H₂O₁₀U₃ (P-1) by r²SCAN => closest O–H contact distance 0.98 Å, closest U–O contact distance 1.79 Å
CoF₄O₂ (P-1) by HSE06 => calculated smallest valence-to-conduction band separation at the same k-point 0.16 eV
CMgN₂ (Pnma), at a pressure of 6 GPa by PET-OMat-S (machine-learned potential) => orientation-averaged phonon thermal conductivity at 300 K 16.80 W/(m K), directionally averaged lattice thermal conductivity at 300 K without isotope scattering 17.34 W/(m K)
Y3AgSiS7 (P63) by r²SCAN => volume per atom 21 Å3/atom
Mn₃Sn (P6₃/mmc), +1.2% shear deformation between [0001] and [1-100] by GGA-PBEsol => mean NN distance 2.494 Å, smallest first-neighbour distance of manganese 2.429 Å, longest Mn–neighbour distance in the first coordination sphere 2.937 Å
Zr2Ru3Sb2 (R3m), (01-12) surface, ending in 2 Sb over 2 Ru, from the bulk band edges by r²SCAN => surface ionization potential (IP) 4.7 eV
TlBiPa2O8 (I-4) by r²SCAN => formation energy relative to the convex hull 25 meV/atom, cohesive energy per atom 6.00 eV/atom, crystallographic density Dx 10.22 g/cm³, ΔHf (incl. SOC) -2.644 eV/atom
CuScSi (P-62m) by r²SCAN => C11 211 GPa, C12 60.7 GPa, C13 78.5 GPa, C33 227 GPa, C44 102 GPa
Ga₄N₂PSb (I-4) by GGA-PBEsol => conduction-band effective mass 0.06 m0
Cu₄Mo (I4/mmm), (110) facet, 5.4-Å-thick slab by r2SCAN+SOC => vacuum work function 4.5 eV
Ca₂MnO₆Pu (R-3) by r2SCAN+U => formation energy relative to the convex hull 102 meV/atom, crystallographic density Dx 6.25 g/cm³
Br₂GeNdSm (P3m1) by r2SCAN+rVV10 shifted to the HSE06 gap => long-wavelength index of refraction 3.60, ion-clamped dielectric constant 12.9, refractive index n (λ = 589 nm) 2.21, long-wavelength refractive-index anisotropy 1.191, double refraction for 589 nm light 1.497, optical absorption edge at 1 μm⁻¹ (direct transitions only) 0.75 eV
AuBaGa (P2₁3), electrons as charge carriers by HSE06 + SOC => Seebeck coefficient (1e+18 cm⁻³ doping, 600 K) 21 uV/K, Seebeck coefficient (1e+19 cm⁻³ doping, 600 K) 20 uV/K, Seebeck coefficient (1e+20 cm⁻³ doping, 600 K) 19 uV/K, Seebeck coefficient (1e+21 cm⁻³ doping, 600 K) 2 uV/K
CsRbSiTe2Se (C2/m) by r2SCAN+rVV10 => mean Bader charge on cesium atoms 0.78 e, mean Bader charge on rubidium atoms 0.80 e, mean Bader charge on silicon atoms 1.46 e, mean Bader charge on tellurium atoms -0.92 e, mean Bader charge on selenium atoms -1.21 e
Ti6Ir7Ga16 (Fm-3m) by r²SCAN => real part of the dielectric function at 633 nm -2.8, imaginary dielectric function ε2(633 nm) 28
Co₂Si (P-62m) by GGA-PBEsol => lowest Γ-point phonon frequency excluding acoustic modes (imaginary reported as negative) 108.3 1/cm
FrSmO2 (R-3m) by r²SCAN (remark: 4f levels left out) => formation energy relative to the convex hull 2 meV/atom, crystallographic density Dx 8.28 g/cm³, ΔHf (incl. SOC) -2.721 eV/atom
C₁₂H₂F₈N₂S₄ (P2₁/c) by r2SCAN+rVV10 => per-atom electron population of the occupied S(3p) states 3.8, VBM-referenced center of mass of the occupied S 3p partial DOS -3.03 eV, per-atom electron population of the occupied F(2p) states 5.2, VBM-referenced center of mass of the occupied F 2p partial DOS -6.50 eV
Cl₇Tl₄Y (C2/m) by r2SCAN + SOC => spin splitting ΔEVB 0.00 meV, valence-band linear Rashba/Dresselhaus spin-splitting coefficient 0.00 eV Å, spin-orbit-induced spin splitting in the conduction band 0.00 meV, spin-splitting strength α in the conduction band 0.00 eV Å
NiPd₂Si₈Ti₅ (Pm), +1% biaxial strain parallel to (001) by r²SCAN => a 6.408 Å, unit-cell parameter b 3.731 Å, lattice parameter c 9.733 Å, crystallographic density Dx 5.258 g/cm³, mean NN distance 2.458 Å, smallest first-neighbour distance of nickel 2.416 Å
Co₈W (I4/mmm) by GAM (remark: doubtful: it includes the strain energy of another functional's geometry) => formation energy 0.2 eV/atom
Ag₂Al₃Zn₃ (C2/m) by r²SCAN => formation energy 0.0 eV/atom
AlFe₄Si₂V (R-3m), at 600 kelvin by r²SCAN => lattice contribution to the thermal conductivity along a within one grain of size 100 nm 20 W/(m K), lattice thermal conductivity along the b axis within a single 100 nm grain 20 W/(m K), single-grain lattice thermal conductivity κl (c axis, 100 nm grain) 18 W/(m K)
ZrRh2IrB (P4/mmm) by r²SCAN => shear modulus μ 108 GPa, Young's modulus 284 GPa, Poisson's ratio 0.31, crystallographic density Dx 11.8 g/cm³, K 248 GPa, universal anisotropy index (5G_V/GR + KV/KR − 6) 0.28
AlMnO₅P (P2₁/c) by r2SCAN+U => formation energy relative to the convex hull 0.0 meV/atom, crystallographic density Dx 3.05 g/cm³
H₁₈N₆S₇Sb₄Zn (P-1) by r2SCAN+rVV10 => C24 0.2 GPa, C25 1.5 GPa, C26 -1.5 GPa, C34 -2.1 GPa, C35 1.3 GPa, C36 0.8 GPa
AuCaSnY (F-43m) by HSE06 => calculated band gap 0.0 eV
PbRuTeO6 (P312), at 10 GPa by GGA-PBEsol => lowest Γ-point phonon frequency excluding acoustic modes (imaginary reported as negative) 85.09 1/cm
I₆Li₂U (P-31m) by r2SCAN+rVV10 => unsigned on-site spin magnetic moment (U, w/ SOC) 1.93 Bohr magnetons
Im-3m Fe (100)/Fm-3m MgO (100) interface by r2SCAN+rVV10 with HSE06 band edges (remark: this method failed a lab check: a barrier's change between two metals on one substrate) => n-type Schottky barrier height 2.21 eV, p-type Schottky barrier height 4.48 eV; vs lab value: Fe on MgO: Schottky barrier for electrons = 3.83 eV (from measured valence offset and MgO gap 7.83 eV, XPS core-level), Schottky barrier for holes = 4 eV (insulating MgO film, Fermi level to MgO valence band, XPS core-level)
AuCd₅Li₆ (Immm) by r²SCAN => per-atom electron population of the occupied Au(5d) states 9.9, Au 5d-band center vs. EF (occupied states) -4.46 eV, per-atom electron population of the occupied Cd(4d) states 10, Cd 4d-band center vs. EF (occupied states) -9.14 eV
K2Pb3I8 (C2/m) by r2SCAN+rVV10 => formation energy -1.0 eV/atom